First-principles data

Within r2SCAN+rVV10, Y2Ag2Ga (Cmmm) is found to have a unit cell volume (Z = 2) of 219.2 Å³.
Within GGA-PBE, sulvanite-type Cu3TaTe4 is found to have a unit-cell volume (Z = 1) of 217.3 Å³.
Within HSE, Sr4MgSe5 (I4/mmm) is found to have a unit cell volume of 580.6 Å³ and a number of formula units Z of 2.
monoclinic Br6 K1 Mn1 V1 (C2/c) was studied in r2SCAN+U+rVV10, where its cell volume (36 atoms) equals 1113 Å³.
orthorhombic Co2 Mo1 (Immm) was studied in r²SCAN, where its unit cell volume (6 atoms) equals 73.74 Å³.
ZnInGaO4 (Imma) was studied in HSE, where its unit cell volume equals 322.6 Å³ and its number of formula units Z equals 4.
cubic Ge1 Pt4 Si3 Ti4 (P-43m) was studied in MACE-MPA-0 (machine-learned potential), where its conventional cell volume equals 208.1 Å³ and its number of formula units Z equals 1.
TiVO4 (P-421m) was studied in GGA-PBE, where its conventional cell volume equals 124.2 Å³ and its number of atoms in the cell equals 12.
rhombohedral Al10 Co2 Ir7 (R-3m) was studied in r²SCAN, where its conventional cell volume (hexagonal axes) equals 766.1 Å³, its number of formula units Z equals 3 and its volume per atom equals 13.44 Å³.
Within r²SCAN, Cu2Au5In (I4/mmm) is found to have a volume of the unit cell (Z = 2) of 265.1 Å³.
Within r2SCAN+rVV10, monoclinic La2 O4 Sn1 (P21) is found to have a volume of the unit cell (14 atoms) of 244.0 Å³.
Within PBE+U, orthorhombic Co3 Fe1 O8 Si2 (Imma) is found to have a cell volume V of 571.2 Å³ and a number of formula units Z of 4.
cubic Au1 Cu4 U1 (F-43m) was studied in GGA-PBEsol, where its volume of the conventional unit cell (24 atoms) equals 345.8 Å³.
Within r2SCAN+rVV10, triclinic Au1 Br12 Na3 Te2 (P-1) is found to have a unit cell volume (Z = 2) of 1105 Å³ and a volume per atom of 30.70 Å³.
Within r²SCAN, monoclinic Cd2 Hf1 O4 (C2/m) is found to have a volume of the conventional unit cell of 189.4 Å³ and a number of atoms in the cell of 14.
Within r²SCAN, Zn7Se4S2Te (Cm) is found to have a volume of the conventional unit cell of 631.0 Å³ and a number of atoms in the cell of 28.
tetragonal Bi1 La4 Sb1 (I4mm) was studied in GGA-PBE, where its unit cell volume (12 atoms) equals 404.7 Å³ and its volume per atom equals 33.72 Å³.
Within GGA-PBEsol, monoclinic Cd2 Hg1 S2 Se3 Zn2 (Cm) is found to have a unit-cell volume of 499.4 Å³ and a number of formula units Z of 2.
Within r²SCAN, trigonal Cd6 S2 Se1 Te3 (P3m1) is found to have a volume of the conventional unit cell (12 atoms) of 369.2 Å³ and a volume per atom of 30.77 Å³.
CsKOs2F12 (R-3m) was studied in r²SCAN, where its unit cell volume (hexagonal axes) equals 799.9 Å³ and its number of atoms in the cell equals 48.
Within rSCAN, hexagonal Mg1 Te2 (P63/mmc) is found to have a cell volume V (6 atoms) of 197.9 Å³.
Within PET-OMat-S (machine-learned potential), CsCl-type ScCd is found to have a unit-cell volume (Z = 1) of 44.56 Å³.
Within MACE-MPA-0 (machine-learned potential), L12 PdCu3 is found to have a volume of the unit cell (Z = 1) of 51.67 Å³ and a volume per atom of 12.92 Å³.
Within r2SCAN+D3(BJ), orthorhombic H4 Na1 Sc1 (Cmcm) is found to have a conventional cell volume (24 atoms) of 269.0 Å³.
orthorhombic B2 Rh1 V2 (Pnnm) was studied in GGA-PBE, where its unit cell volume (Z = 4) equals 203.6 Å³.
Within GGA-PBEsol, IrTaO4 (I41md) is found to have a cell volume of 269.5 Å³ and a number of atoms in the cell of 24.
Within GGA-PBE, cubic In (Im-3m) is found to have a cell volume (2 atoms) of 54.65 Å³ and a volume per atom of 27.32 Å³.
orthorhombic Cu3 Ge1 La2 (Pmm2) was studied in SOGGA11, where its unit cell volume equals 133.9 Å³ and its number of atoms in the cell equals 6.
Within r2SCAN+rVV10, monoclinic S6 Sr2 U1 Y1 (P21/c) is found to have a unit-cell volume of 511.6 Å³ and a number of formula units Z of 2.
trigonal C8 O2 Ta5 Ti4 (P-3m1) was studied in r2SCAN+rVV10, where its volume of the unit cell (Z = 1) equals 210.3 Å³ and its volume per atom equals 11.07 Å³.
cubic Be2 Pd1 (Fd-3m) was studied in GGA-PBEsol, where its volume of the conventional unit cell equals 236.4 Å³, its number of formula units Z equals 8 and its volume per atom equals 9.850 Å³.
orthorhombic Nb1 O4 Ti1 (Cmmm) was studied in MACE-MPA-0 (machine-learned potential), where its volume of the unit cell equals 138.3 Å³ and its number of atoms in the cell equals 12.